Calculated properties

TiTaB3 (#63) by HSE06 hybrid DFT (remark: doubtful: it includes the strain energy of another functional's geometry) => formation energy -1.06 eV atom⁻¹
Sb4(P2Se6)3 (P21/c), O on Se's site, site 4e at 0.43 0.14 0.38, in the growth that favours it most by r²SCAN+rVV10 with HSE06 band edges (remark: further charges may be stable) => defect formation enthalpy with the Fermi energy at midgap 0.64 eV
silver gallium oxide (#122) by SevenNet-l3i5 (machine-learned potential) => elastic stiffness coefficient c44 9.03 GPa, ω_max(Γ) of the simulation cell 691.8 1/cm, isotropic Poisson ratio (VRH) 0.444, v_L (polycrystal) 4.418 km s⁻¹, transverse elastic wave velocity in the polycrystal 1.404 km s⁻¹, θ_D from the mean sound velocity 196.7 K
RbSrZnBr5 (#15) by r²SCAN+rVV10 => VB1–VB2 splitting 0.01 eV
Sr6RhPt (#163) by r2SCAN meta-GGA => electric field gradient V_zz at Sr -6.36 ×10²¹ V/m², asymmetry parameter of the electric field gradient at Sr 0.24, Sr quadrupolar coupling magnitude 46.9 MHz, highest zero-field quadrupole resonance frequency of the Sr nuclei 7.78 MHz, electric field gradient V_zz at Rh 0.40 ×10²¹ V/m², asymmetry parameter of the electric field gradient at Rh 0.00
La2OS2 (#14), electrons in the conduction band by r²SCAN with spin–orbit coupling => largest ratio of power factor to scattering time at 300 K 13 ×10¹⁰ W/(m K² s), largest ratio of power factor to scattering time at 600 K 23 ×10¹⁰ W/(m K² s), largest ratio of power factor to scattering time at 900 K 26 ×10¹⁰ W/(m K² s)
CsCoOsP2 (#119) by r2SCAN meta-GGA => CIELAB lightness L* 72, CIE 1976 a* coordinate -5, yellowness (b*) 4, C* (CIELAB color) 6
β-nickel pyrophosphate by r²SCAN+U => elastic modulus c46 4.3 GPa
Na2YGaI6 (#146) by r²SCAN+rVV10 => calculated direct gap E_g^dir 2.92 eV, bandgap calculated with spin–orbit coupling (SOC) 2.71 eV
V5NiPd4 (#123) by r2SCAN meta-GGA => electric field gradient V_zz at Ni 0.54 ×10²¹ V/m², asymmetry parameter of the electric field gradient at Ni 0.00, Ni quadrupolar coupling magnitude 2.13 MHz, highest zero-field quadrupole resonance frequency of the Ni nuclei 1.07 MHz
Ni2ScSbO6 (#146) by r²SCAN+U => net magnetization 0.00 μ_B/atom
ScGe2SbTe5 (#156), external pressure of 2 GPa by GW (G0W0 from HSE06) (remark: doubtful) => calculated minimum direct band gap 0.491 eV
Ba2Mg5Ag4 (Fmmm) by r2SCAN meta-GGA => N(E_F) 0.43 per eV per atom
Sc2AlO (#194), partner: Mg(0001) by r2SCAN meta-GGA => adhesion work on the Mg(0001) surface (r2SCAN meta-GGA) 1.46 J m-2
Rb2CdSiTe4 (I-42m) by PET-OMAD-S (machine-learned potential) => bulk modulus K 17 GPa
TaPt2 (#63) by PBEsol with spin–orbit coupling => temperature coefficient of resistivity at 300 K 0.35 % per K, ρ(77 K) 5.5 μΩ-cm, lowest 8 nm nanowire resistivity among the three axes at 300 K 40 μΩ-cm, current-weighted average electron MFP ⟨ℓ⟩ at 300 K 7.0 nm, τ_Drude (300 K) 12 fs, electronic thermal conductivity LσT at 300 K (Wiedemann–Franz) 27 W m⁻¹ K⁻¹
C13H13BrN2O2 (P21) by r²SCAN+rVV10 => electron mass parallel to the b-axis 1.1 mₑ, electron effective mass along a 45 mₑ
monolayer ZrSe2 on Zn(0001) by r²SCAN+rVV10 => unrelaxed work of adhesion 0.588 J m-2, interlayer spacing at the contact 2.957 Å, WF of the contact 4.298 eV, vacuum level shift on adding the 2D layer 0.790 eV
tin monoxide (#31) by r²SCAN+rVV10 => modulus of rigidity 15 GPa, E 37 GPa
HfNi2Si2 (#139) by DFT (PBEsol) (remark: without LO-TO splitting) => ω_max(Γ) 520 1/cm
K2InCl4F (P4/mmm) by HSE06 hybrid DFT => calculated bandgap 4.86 eV
zircon-type samarium vanadate(1 0 0) surface by r2SCAN meta-GGA => specific surface energy 0.62 J m-2
geminite (CuHAsO4·H2O) by r²SCAN+rVV10 => distance between the nearest hydrogen and oxygen atoms 0.97 Å, distance between the nearest arsenic and oxygen atoms 1.66 Å, distance between the nearest copper and oxygen atoms 1.92 Å
Zn2SnGeP4 (#82) by HSE06 hybrid DFT => calculated direct gap E_g^dir 2.01 eV
Mg2LaAg (F-43m) by r2SCAN meta-GGA => formation energy -0.19 eV atom⁻¹
cubic tungsten trioxide, external pressure of 20 GPa by r2SCAN meta-GGA (remark: doubtful) => harmonic mean of the directional hole effective masses 1.566 mₑ
Sc5Pd2Au (#140) by r2SCAN meta-GGA => 3d-projected electron count per Sc site in the occupied bands 1.8, centre of gravity of the occupied Sc 3d states with respect to the Fermi energy -1.78 eV, 4d-projected electron count per Pd site in the occupied bands 9.3, centre of gravity of the occupied Pd 4d states with respect to the Fermi energy -3.97 eV, 5d-projected electron count per Au site in the occupied bands 9.6, centre of gravity of the occupied Au 5d states with respect to the Fermi energy -5.15 eV
L12 Fe3Pt (Pm-3m) by DFT (PBE) => formation energy -0.07 eV atom⁻¹
TiV5Fe6 (#65) by r2SCAN meta-GGA => net magnetization 0.36 μ_B/atom
Zr3Nb2WN6 (#156) by vdW-DF2 => mean density of states in a window of roughly ±0.4 eV centred on E_F 0.391 states/eV per atom
Mg3Ni8Sn (#160) by r2SCAN meta-GGA => d_NN(Ni–Ni) 2.39 Å, distance between the nearest magnesium and nickel atoms 2.77 Å, distance between the nearest nickel and tin atoms 2.80 Å
orthorhombic ruthenium ditelluride, Te-site F (F_Te) by r²SCAN with HSE06 band edges => N_unpaired (q = +1) 0.00, N_unpaired (q = 0) 1, N_unpaired (q = -1) 0.00